| crystal | space group | functional | result |
|---|---|---|---|
| orthorhombic Cd4PTe2Br | Pmm2 | GGA-PBE | conventional cell volume (8 atoms) 272.5 Å³ |
| monoclinic Ti-Nb-Al compound Ti3NbAl4 | C2/m | GGA-PBEsol | conventional cell volume (16 atoms) 254.4 Å³; volume per atom 15.90 Å³ |
| Ag3P11 | Cm | HSE | conventional cell volume 578.8 Å³; number of atoms in the cell 28; volume per atom 20.67 Å³ |
| triclinic RuWO5 (ruthenium tungsten oxide) | P-1 | r2SCAN+rVV10 | conventional cell volume (14 atoms) 155.1 Å³; volume per atom 11.08 Å³ |
| brownmillerite-type Co2Ca2O5 | Ima2 | r²SCAN | conventional cell volume 423.0 Å³; number of formula units Z 4 |
| perovskite RbMnF3 | Pm-3m | r2SCAN+rVV10 | conventional cell volume 74.75 Å³; number of formula units Z 1 |
| rhombohedral Sc3AlO6 (scandium aluminum oxide) | R-3 | r²SCAN | conventional cell volume (hexagonal axes, 60 atoms) 658.8 Å³; volume per atom 10.98 Å³ |
| orthorhombic Sc2MoO6 (scandium molybdenum oxide) | Pbca | r²SCAN | conventional cell volume 811.4 Å³; number of atoms in the cell 72; volume per atom 11.27 Å³ |
| bcc In | - | PET-OMAD-S (machine-learned potential) | conventional cell volume 51.67 Å³; number of atoms in the cell 2 |
| orthorhombic La-Pd-Pt compound LaPd10Pt2 | Fmmm | r²SCAN | conventional cell volume 867.4 Å³; number of formula units Z 4 |
| tetragonal CrFe2B2 (chromium iron boride) | P4/mbm | GGA-PBE | conventional cell volume 87.60 Å³; number of formula units Z 2 |
| cubic Zn-Cd-Sn compound Zn3CdSn8 | Pm-3m | MACE-MPA-0 (machine-learned potential) | conventional cell volume 319.9 Å³; number of formula units Z 1 |
| orthorhombic Sc5P4As | Immm | HSE | conventional cell volume (20 atoms) 380.6 Å³ |
| monoclinic MnAg2TeO6 | P21/c | GGA-PBE | conventional cell volume 231.2 Å³; number of atoms in the cell 20 |
| tetragonal Rh-Au-Al compound RhAu2Al2 | I4/mmm | r²SCAN | conventional cell volume 151.0 Å³; number of formula units Z 2 |
| orthorhombic SnGeSe2 | Pmc21 | rev-vdW-DF2 | conventional cell volume (8 atoms) 202.5 Å³ |